Computed values

Formula; Symmetry; Case; Functional; Result
VB₃; No. 12; spin-orbit: if heavy; r²SCAN with the coupling to phonons; linear specific heat coefficient γel (r2SCAN, incl. any SOC correction) 2.21 mJ/(mol K²)
YB; No. 166; -; r²SCAN with the coupling to phonons; linear specific heat coefficient γel (r2SCAN, incl. any SOC correction) 7.35 mJ/(mol K²)
HfTiN2; R-3m; -; Eliashberg theory (on r²SCAN's linear response, with PBEsol's spin-orbit correction); "linear specific heat coefficient γel (r2SCAN, incl. any SOC correction) 6.59 mJ/(mol K²); r2SCAN superconducting critical temperature from the anisotropic Eliashberg equations with any spin–orbit coupling (SOC) correction applied 11.5 K; λep 0.80; Tc (isotropic Migdal–Eliashberg) 10.6 K; relative spread of the superconducting gap over the Fermi surface (r2SCAN, with any SOC correction) 48 %; London penetration depth λL in the clean limit 38 nm"
BaTiNb₂N₄; No. 129; spin-orbit: if heavy; r²SCAN with the coupling to phonons; linear specific heat coefficient γel (r2SCAN, incl. any SOC correction) 9.42 mJ/(mol K²)
Sc₃O₂S₂; No. 12; -; r²SCAN with the coupling to phonons; linear specific heat coefficient γel (r2SCAN, incl. any SOC correction) 9.98 mJ/(mol K²)
antiperovskite Sc₃InN; No. 221; -; r²SCAN with the coupling to phonons; linear specific heat coefficient γel (r2SCAN, incl. any SOC correction) 6.52 mJ/(mol K²)
ScNbB3; Cmcm; -; r²SCAN with the coupling to phonons; linear specific heat coefficient γel (r2SCAN, incl. any SOC correction) 4.67 mJ/(mol K²)
BeAl₄B₇; No. 187; spin-orbit: if heavy; r²SCAN with the coupling to phonons; linear specific heat coefficient γel (r2SCAN, incl. any SOC correction) 4.54 mJ/(mol K²)
Ta₃AlB₈; No. 191; -; Eliashberg theory (on r²SCAN's linear response, with PBEsol's spin-orbit correction); "linear specific heat coefficient γel (r2SCAN, incl. any SOC correction) 10.42 mJ/(mol K²); r2SCAN superconducting critical temperature from the anisotropic Eliashberg equations with any spin–orbit coupling (SOC) correction applied 4.9 K; λep 0.63; Tc from the isotropic Eliashberg equations using r2SCAN with any SOC correction applied 4.6 K; relative spread of the superconducting gap over the Fermi surface (r2SCAN, with any SOC correction) 32 %; London magnetic penetration depth of the defect-free crystal (r2SCAN plus any SOC correction) 43 nm"
Ti₄CN₃; No. 166; -; r²SCAN with the coupling to phonons; linear specific heat coefficient γel (r2SCAN, incl. any SOC correction) 10.51 mJ/(mol K²)
Sn₂Te₃; No. 166; -; Eliashberg theory (on r²SCAN's linear response, with PBEsol's spin-orbit correction); "linear specific heat coefficient γel (r2SCAN, incl. any SOC correction) 11.40 mJ/(mol K²); r2SCAN superconducting critical temperature from the anisotropic Eliashberg equations with any spin–orbit coupling (SOC) correction applied 3.0 K; λep 0.83; Tc (isotropic Migdal–Eliashberg) 2.8 K; relative spread of the superconducting gap over the Fermi surface (r2SCAN, with any SOC correction) 36 %; London magnetic penetration depth of the defect-free crystal (r2SCAN plus any SOC correction) 80 nm"
TiVTc₂; No. 225; spin-orbit: if heavy; r²SCAN with the coupling to phonons; linear specific heat coefficient γel (r2SCAN, incl. any SOC correction) 9.15 mJ/(mol K²)
AlTi₃N₄; No. 221; -; r²SCAN with the coupling to phonons; linear specific heat coefficient γel (r2SCAN, incl. any SOC correction) 12.12 mJ/(mol K²)
Rh2Au; P-3m1; -; Eliashberg theory (on r²SCAN's linear response, with PBEsol's spin-orbit correction); "linear specific heat coefficient γel (r2SCAN, incl. any SOC correction) 10.61 mJ/(mol K²); r2SCAN superconducting critical temperature from the anisotropic Eliashberg equations with any spin–orbit coupling (SOC) correction applied 0.3 K; λep 0.38; Tc (isotropic Migdal–Eliashberg) 0.2 K; London magnetic penetration depth of the defect-free crystal (r2SCAN plus any SOC correction) 36 nm; ξ_clean (r²SCAN, incl. spin-orbit coupling correction, if any) 2148 nm"
Sr₂Mg₁₆In; No. 160; -; r²SCAN with the coupling to phonons; linear specific heat coefficient γel (r2SCAN, incl. any SOC correction) 21.98 mJ/(mol K²)
CuIn₂S₄; No. 227; spin-orbit: if heavy; r²SCAN with the coupling to phonons; linear specific heat coefficient γel (r2SCAN, incl. any SOC correction) 11.07 mJ/(mol K²)